DFT results

Calculations on orthorhombic Cs₂AgAs in Cmcm with r2SCAN meta-GGA yield a unit cell volume (16 atoms) of 591.5 Å³.

Calculations on low-cristobalite gallium phosphate with r2SCAN0 yield a unit cell volume of 338.4 Å³ and a number of atoms in the cell of 24.

Calculations on monoclinic Ca₂Fe₂Pb₂C in C2/m with r2SCAN meta-GGA yield a unit cell volume (Z = 2) of 284.9 Å³ and a volume per atom of 20.35 Å³.

With BLYP, we obtain for monoclinic InSb₂Se₄Br in C2/m (remark: it relaxed far from the starting structure) a unit cell volume of 1665 Å³, a number of atoms in the cell of 32 and a volume per atom of 52.03 Å³.

With r2SCAN meta-GGA, we obtain for orthorhombic BaMnCoP₂ in Cmme a unit cell volume of 390.6 Å³ and a number of atoms in the cell of 20.

Calculations on ScIn2(BO3)3 in P-3c1 with HSE06 hybrid DFT yield a unit cell volume of 309.6 Å³, a number of formula units Z of 2 and a volume per atom of 10.32 Å³.

Calculations on klockmannite copper(II) selenide in P6₃/mmc with DFT (PBEsol) yield a unit cell volume (12 atoms) of 233.8 Å³.

Calculations on monoclinic lithium hexafluoroaluminate in C2 with r2SCAN meta-GGA yield a unit cell volume (20 atoms) of 196.4 Å³ and a volume per atom of 9.820 Å³.